Simulation summary

HSE06 run on wurtzite InSb finished: cell volume (4 atoms) = 140.3 Å³
LDA run on rhombohedral RhNaS₂ (space group #166) finished: cell volume (hexagonal axes, Z = 3) = 202.0 Å³
r²SCAN run on Li5NbO5 (space group C2/m) finished: cell volume = 212.5 Å³, number of formula units Z = 2
PET-OMat-S (machine-learned potential) run on monoclinic MoWCr₂N₄ (space group #8) finished: cell volume (16 atoms) = 147.6 Å³
r²SCAN run on YNiBi (space group Pnma) finished: cell volume = 257.0 Å³, number of atoms in the cell = 12, volume per atom = 21.42 Å³
r2SCAN+rVV10+SOC run on rhombohedral Sn₉C (space group #160) finished: cell volume (hexagonal axes, Z = 3) = 931.1 Å³
r²SCAN run on β-BeO₂H₂ finished: cell volume = 147.6 Å³, number of atoms in the cell = 20
PBEsol run on FrOsF6 (space group R-3m) finished: cell volume (hexagonal axes) = 472.9 Å³, number of atoms in the cell = 24
r2SCAN+rVV10 run on orthorhombic NbON (space group #59) finished: cell volume (Z = 2) = 71.16 Å³
PBEsol run on monoclinic ordered Hf₀.₇₅Ti₀.₂₅O₂ (space group #10) finished: cell volume = 142.0 Å³, number of atoms in the cell = 12, volume per atom = 11.84 Å³
r2SCAN+D4 run on hexagonal ZrCl₂ (space group #194) finished: cell volume (Z = 2) = 131.4 Å³, volume per atom = 21.90 Å³
PET-OMat-S (machine-learned potential) run on Mg4La3Ag4 (space group Immm) finished: cell volume = 557.1 Å³, number of formula units Z = 2, volume per atom = 25.32 Å³
PBEsol run on Fe2SiGe (space group P4/mmm) finished: cell volume = 44.24 Å³, number of formula units Z = 1
LAK run on TiZrC2 (space group R-3m) finished: cell volume (hexagonal axes, 12 atoms) = 142.4 Å³
PBE run on monoclinic Pt₃PdGe₄ (space group #6) finished: cell volume = 136.2 Å³, number of formula units Z = 1
MACE-MPA-0 (machine-learned potential) run on hexagonal AuCuO₂ (space group #194) finished: cell volume (Z = 2) = 97.61 Å³
r2SCAN+rVV10 run on triclinic AlGaMnTe₃Se (space group #1) finished: cell volume = 207.0 Å³, number of atoms in the cell = 7
PBEsol run on tetragonal PaAsTe (space group #129) finished: cell volume (Z = 2) = 146.0 Å³
MACE-MPA-0 (machine-learned potential) run on HfTa2Fe3 (space group P4/mmm) finished: cell volume (6 atoms) = 87.82 Å³
r²SCAN run on tetragonal Mn₂Na₂OS₂ (space group #139) finished: cell volume (Z = 2) = 238.0 Å³
PBEsol+D3 run on trigonal GaIn₃Se₃S (space group #156) finished: cell volume = 213.9 Å³, number of atoms in the cell = 8
WC run on rhombohedral PbCaS₂ (space group #166) finished: cell volume (hexagonal axes, 12 atoms) = 294.0 Å³, volume per atom = 24.50 Å³
HSE06 run on orthorhombic AsO₂ (space group #62) finished: cell volume (Z = 8) = 351.8 Å³
PBE+D3(BJ) run on Ga2TeSe (space group P-6m2) finished: cell volume = 217.7 Å³, number of formula units Z = 2